DFT results

C16H18N2O9 (No. 1) by r²SCAN+rVV10 => hole effective mass along a 1.5 m_e
AgBi (No. 51) by rev-vdW-DF2 => volume per atom 25 A^3/atom
Mo2Si3Ta2W (No. 72) by r2SCAN => resistivity × MFP, worst axis 29.8 ×10⁻¹⁶ Ω m²
LuO8RbS2 (No. 13), at 600 K by r2SCAN => lattice thermal conductivity along the a axis 0.67 W m-1 K-1, κL along c 0.92 W m-1 K-1